CaIn2O4 (Pnma) by r2SCAN meta-GGA => ω_LO,max 660 1/cm
FrTbZnSe3 (#63) by r2SCAN+rVV10 (remark: 4f levels left out) => distance to the convex hull 0.0 meV per atom, density 6.22 g cm⁻³, E_form (SOC) -1.639 eV/atom
Zr2NbSi2 (#127) by r2SCAN meta-GGA => Nb quadrupolar coupling constant C_Q (absolute value) 22.4 MHz, highest ν_NQR(Nb) 3.73 MHz, principal component of the electric field gradient at the silicon site 1.88 ×10²¹ V/m², asymmetry parameter of the electric field gradient at Si 0.59
Cs3OCl (Pnma) by r2SCAN+rVV10 => mean force-constant self-term for Cs 37 N/m, mean force-constant self-term for O 44 N/m, mean force-constant self-term for Cl 25 N/m
VMnAl (P4/nmm) by r2SCAN meta-GGA => unscreened Drude plasma energy 3.68 eV, lowest unscreened intraband plasma energy over electric-field directions 2.34 eV, position of the lowest plasmon resonance 16.86 eV, total solar absorptance of an opaque surface 44 %, T_lum (film thickness 10 nm) 18 %, hyperbolic window width 0.00 eV
La2Au4Zn3Al (#115) by r2SCAN meta-GGA => 3d-projected electron count per Zn site in the occupied bands 10, band center ε_3d − E_F of occupied Zn states -7.48 eV, 3p-projected electron count per Al site in the occupied bands 2.6, band center ε_3p − E_F of occupied Al states -2.81 eV
In0.964La0.036P (#216), chemically disordered alloy by HSE06 hybrid DFT => theoretical E_g 1.48 eV
ScNiSn (#62) by r2SCAN meta-GGA => unscreened Drude plasma energy 3.62 eV, lowest unscreened intraband plasma energy over electric-field directions 3.12 eV, position of the lowest plasmon resonance 15.44 eV, total solar absorptance of an opaque surface 49 %, T_lum (film thickness 10 nm) 29 %, hyperbolic window width 0.00 eV
C12H4F4Cl2Se2 (#2) by r2SCAN+D3(BJ)-ATM => volume per atom 13.4 Å3/atom
AgSnO(AsO4) (#15), F(O), 4e site (0, 0.08, 0.25), in equilibrium with the decomposition products of the host by r2SCAN with HSE06 band edges => charge-state +1 formation energy (E_F at the VB maximum) -1.04 eV, charge-state 0 formation energy (E_F at the VB maximum) 1.21 eV
Mg2PdZnGa (P21/m) by r2SCAN meta-GGA => reflectivity (450 nm) 64 %, reflectivity (550 nm) 59 %, reflectivity (633 nm) 66 %, reflectivity (650 nm) 67 %
SrCuSb (#194), Li(Sr), in the growth regime where the defect forms most readily by r2SCAN+rVV10 with HSE06 band edges => defect formation energy with E_F halfway between the VBM and CBM 0.13 eV
UAu2In (Fm-3m), (100) surface, ending in UIn over 2 Au by r2SCAN meta-GGA => work function 3.39 eV
Be/β-Ga2O3 (010) metal-semiconductor junction by r2SCAN with HSE06 band edges (remark: this method failed its lab check) => φ_Bn 0.00 eV, φ_Bp 4.19 eV
SrBiOsO6 (P-31c), 189Os Mössbauer spectrum by r2SCAN meta-GGA => Os IS (vs. 189Ir source) -1.40 mm/s
Li4Mn3Ti5O16 (#8) by r2SCAN+U (remark: the magnetic order is undecided) => net spin moment 0.18 μB/atom
SrMg6Cu2 (#123) by r2SCAN meta-GGA => 3d-projected electron count per Cu site in the occupied bands 9.9, band center ε_3d − E_F of occupied Cu states -2.89 eV
FeCoGaAl (#119) by r2SCAN meta-GGA => ε′(633 nm) -0.08, imaginary permittivity ε″ at 633 nm 22
hexagonal Ta4AlC3 (0001)/fcc Cu (110), lattice match 4 by r2SCAN+rVV10 => work of separation W_sep 3.96 J m-2, minimum interfacial distance 2.47 Å, work function difference (Ta4AlC3 minus Cu) 0.355 eV
α-EuB2O4 by r2SCAN meta-GGA => shear modulus G 37.9 GPa, Young's modulus E 97.8 GPa, Poisson's ratio σ 0.29, density 4.62 g cm⁻³, bulk modulus B 61.5 GPa, A^U 3.6; vs experiment: density 4.61 g/cm³
Li6OsO6 (R-3) by r2SCAN meta-GGA => average QTAIM atomic volume of Li 3.0 Å³, average QTAIM atomic volume of Os 9.9 Å³, average QTAIM atomic volume of O 15.3 Å³
Cs2Mg2BiSb (P4mm), 121Sb Mössbauer spectrum by r2SCAN+rVV10 => antimony isomer shift referenced to InSb 1.11 mm/s, quadrupolar coupling constant at the Sb nucleus 0.43 mm/s, principal component of the electric field gradient at the antimony site -0.98 ×10²¹ V/m², asymmetry parameter of the electric field gradient at Sb 0.00
HfTiS4 (C2/m) by r2SCAN and r2SCAN+rVV10 => static dielectric constant κ 204.0
NbSiSb (#129) by HSE06 + spin-orbit coupling => intrinsic σ/τ at 300 K 100 ×10¹⁸ per Ω m s, intrinsic σ/τ at 600 K 110 ×10¹⁸ per Ω m s, intrinsic σ/τ at 900 K 110 ×10¹⁸ per Ω m s
Ti6Sb2P (#189) by r2SCAN meta-GGA => elastic tensor component C11 212 GPa, elastic tensor component C12 105 GPa, elastic tensor component C13 91.3 GPa, elastic tensor component C33 185 GPa, elastic tensor component C44 75.1 GPa
Sr3Fe2RhO9 (P4/mmm) by r2SCAN+U => bulk resistivity times mean free path along the axis where the product is largest 97.2 ×10⁻¹⁶ Ω m², spin polarization of the current 32 %
Ge18Sb22S60 glass by r2SCAN+D3 (remark: a learned potential made the glass) => formation energy per atom -0.238 eV/atom
Bi7O5F11 (#5), p-type carriers by HSE06 + spin-orbit coupling (remark: The holes are so heavy that they may hop rather than move in bands, which the calculation assumes) => maximum power factor divided by relaxation time at 300 K 8.2 ×10¹⁰ W/(m K² s), maximum power factor divided by relaxation time at 600 K 7.3 ×10¹⁰ W/(m K² s), maximum power factor divided by relaxation time at 900 K 7.9 ×10¹⁰ W/(m K² s)
TiNbO4 (#4) by r2SCAN+U => maximum magnetic moment on an individual atom 0.63 μ_B, μ_0M_s 0.18 T, E(lowest non-FM order) − E(FM) 3.1 meV per magnetic atom
KGdGeS4 (#4), at a temperature of 600 K by r2SCAN+rVV10 => κ_L along a 0.84 W/(m·K), κ_lat (b axis) 0.67 W/(m·K), phonon thermal conductivity parallel to c 0.40 W/(m·K)
Ta28.57O71.43 glass, Te(Ta), mean over sites, Fermi level at the valence band's top, against trigonal Te and bcc Ta by r2SCAN meta-GGA (remark: the same calculation in HSE06 failed its lab check; a learned potential made the glass) => defect formation enthalpy in charge state +1 6.05 eV, defect formation enthalpy in charge state 0 8.32 eV, defect formation enthalpy in charge state -1 9.50 eV
Fe3Al (#225), (001) biaxial strain, ε = +1% by GGA-PBEsol => wavenumber of the lowest-lying optical phonon at the Brillouin zone centre (negative if imaginary) 210.0 1/cm